## stannite-type CuZn2InS4, positive charge carriers (holes)
r2SCAN with spin–orbit coupling results
remark: The undoped crystal's own electrons and holes change the coefficient by 10 μV/K or more up to 10¹⁸ per cm³ at 900 K, and the second set's often at heavier doping and lower temperature too. Those values hang on the gap, and on giving electrons and holes the same relaxation time. r2SCAN usually makes a gap too narrow. HSE06 gives these bands a gap of 2.04 eV
peak relaxation-time-normalized power factor at 300 K: 19 ×10¹⁰ W/(m K² s)
peak relaxation-time-normalized power factor at 600 K: 46 ×10¹⁰ W/(m K² s)
peak relaxation-time-normalized power factor at 900 K: 58 ×10¹⁰ W/(m K² s)

## AlTaS4 (space group P2/m), electrons
HSE06 with spin–orbit coupling results
peak relaxation-time-normalized power factor at 300 K: 14 ×10¹⁰ W/(m K² s)
peak relaxation-time-normalized power factor at 600 K: 29 ×10¹⁰ W/(m K² s)
peak relaxation-time-normalized power factor at 900 K: 45 ×10¹⁰ W/(m K² s)

## ZrGeSe3S (space group Cmc21, orthorhombic), conduction-band electrons
r2SCAN with spin–orbit coupling results
remark: The undoped crystal's own electrons and holes change the coefficient by 10 μV/K or more up to 10¹⁸ per cm³ at 900 K, and the second set's often at heavier doping and lower temperature too. Those values hang on the gap, and on giving electrons and holes the same relaxation time. r2SCAN usually makes a gap too narrow. HSE06 gives these bands a gap of 1.24 eV
peak relaxation-time-normalized power factor at 300 K: 12 ×10¹⁰ W/(m K² s)
peak relaxation-time-normalized power factor at 600 K: 25 ×10¹⁰ W/(m K² s)
peak relaxation-time-normalized power factor at 900 K: 33 ×10¹⁰ W/(m K² s)

## HfTe5 (space group Cmcm), holes
HSE06 with spin–orbit coupling results
peak relaxation-time-normalized power factor at 300 K: 12 ×10¹⁰ W/(m K² s)
peak relaxation-time-normalized power factor at 600 K: 29 ×10¹⁰ W/(m K² s)
peak relaxation-time-normalized power factor at 900 K: 47 ×10¹⁰ W/(m K² s)